Simulation summary

With r2SCAN with HSE06 band edges, we obtain for antisite Ba on the Y sublattice in double perovskite Ba₂YSbO₆ (remark: further charges may be stable) a transition level below conduction band (+1/-1) of 5.24 eV.
With r2SCAN with HSE06 band edges, we obtain for Mg-site Al in ordered Mg₀.₇₅Zn₀.₂₅O (space group P4/mmm) (site 1a at 0 0 0) a transition level below conduction band (+1/0) of 0.03 eV.
With r2SCAN with HSE06 band edges, we obtain for interstitial O in BaHf(PO₄)₂ (space group C2/m) (remark: further charges may be stable) a transition level below conduction band (+2/+1) of 6.75 eV, a transition level above valence band (+1/0) of 1.72 eV, a transition level below conduction band (+1/0) of 5.10 eV, a transition level above valence band (0/-2) of 3.47 eV and a transition level below conduction band (0/-2) of 3.35 eV.
With r2SCAN with HSE06 band edges, we obtain for Cu in an interstitial position in 4H-SiC (space group P6₃mc) a transition level below conduction band (+1/0) of 0.05 eV.
With r2SCAN with HSE06 band edges, we obtain for interstitial Mn in wurtzite ZnO (space group P63mc) (remark: further charges may be stable) a transition level below conduction band (+4/+3) of 2.36 eV and a transition level below conduction band (+3/+2) of 1.95 eV.
Calculations on interstitial Zr in Sr₆ZrO₈ (space group Fm-3m) with r2SCAN with HSE06 band edges yield a transition level below conduction band (+4/+3) of 1.88 eV, a transition level above valence band (+2/0) of 4.45 eV and a transition level below conduction band (+2/0) of 0.85 eV.
Calculations on a missing Ge atom in BaGe₂P₂ (space group P4₂mc) (site 4e at 0.17 0.5 0.62) with DD-RSH-CAM yield a transition level below conduction band (+2/+1) of 0.90 eV, a transition level above valence band (+1/0) of 0.36 eV and a transition level below conduction band (+1/0) of 0.87 eV.
With r2SCAN with HSE06 band edges, we obtain for As-site Se in ZB GaAs (remark: further charges may be stable) a transition level below conduction band (+1/0) of 0.01 eV. Experimentally, GaAs (F-43m) has a defect level below the conduction band of 5.79 meV (for Se, donor, As site).
Calculations on O-site N in Pb₃ZrTi₂O₉ (space group Cm) (site 4b at 0.2 0.25 -0.03) with r2SCAN with HSE06 band edges yield a transition level below conduction band (+3/+2) of 2.99 eV, a transition level above valence band (+2/-1) of 0.88 eV and a transition level below conduction band (+2/-1) of 2.51 eV.
With r2SCAN with HSE06 band edges, we obtain for W-site Mn in SrWON₂ (space group P1) (site 1a at 0.1 0.16 0.61) (remark: further charges may be stable) a transition level below conduction band (+1/-1) of 1.00 eV, a transition level above valence band (-1/-2) of 0.63 eV and a transition level below conduction band (-1/-2) of 0.78 eV.
With r2SCAN with HSE06 band edges, we obtain for interstitial Ru in cubic Sc2O3 (space group Ia-3) (remark: further charges may be stable) a transition level below conduction band (+4/+3) of 5.13 eV, a transition level above valence band (+3/+2) of 1.47 eV, a transition level below conduction band (+3/+2) of 4.22 eV, a transition level above valence band (+2/+1) of 3.91 eV and a transition level below conduction band (+2/+1) of 1.79 eV.
With r2SCAN with HSE06 band edges, we obtain for F on As's site in SrZnAsF (space group P4/nmm) (remark: further charges may be stable) a transition level below conduction band (+2/0) of 1.32 eV.
With HSE06, we obtain for O-site N in AlSnSbO₆ (space group P-31c) a transition level below conduction band (+3/+2) of 3.35 eV, a transition level above valence band (+2/+1) of 1.23 eV, a transition level below conduction band (+2/+1) of 2.33 eV, a transition level above valence band (+1/0) of 1.32 eV and a transition level below conduction band (+1/0) of 2.24 eV.
Calculations on interstitial O in Mg₂ZnO₃ (space group Cmc2₁) with r2SCAN with HSE06 band edges (remark: further charges may be stable) yield a transition level below conduction band (+1/0) of 3.64 eV.
Calculations on Fe on Ca's site in SrCa3O4 (space group Pm-3m) with r2SCAN with HSE06 band edges yield a transition level below conduction band (+2/+1) of 4.21 eV, a transition level above valence band (+1/0) of 2.50 eV, a transition level below conduction band (+1/0) of 2.53 eV, a transition level above valence band (0/-1) of 4.08 eV and a transition level below conduction band (0/-1) of 0.95 eV.